Task: estimate the the study of a defect (r²SCAN, against HSE06's band edges) result for silicon on the sulfur site (Si<sub>S</sub>) in hexagonal gallium sesquisulfide.
Answer: defect formation energy (DFE) with E<sub>F</sub> at the center of the band gap, under defect-favoring growth conditions 2.42 eV

Task: estimate the the study of a defect (r²SCAN, against HSE06's band edges) result for an interstitial silver atom (Ag<sub>i</sub>) in ordered Hf<sub>0.5</sub>Ti<sub>0.5</sub>O<sub>2</sub> [P-1, No. 2].
Answer: defect formation energy (DFE) with E<sub>F</sub> at the center of the band gap, under defect-favoring growth conditions 4.05 eV and interstitial E<sub>f</sub> at E<sub>F</sub> = E<sub>g</sub>/2 (elemental chemical potential) 4.05 eV

Task: estimate the the study of a defect (r²SCAN+rVV10, against HSE06's band edges, with one trapped carrier's self-interaction removed) result for arsenic on the tellurium site (As<sub>Te</sub>) in ordered ZnTe<sub>0.75</sub>Se<sub>0.25</sub> [P-43m, No. 215].
Answer: defect formation energy (DFE) with E<sub>F</sub> at the center of the band gap, under defect-favoring growth conditions 0.00 eV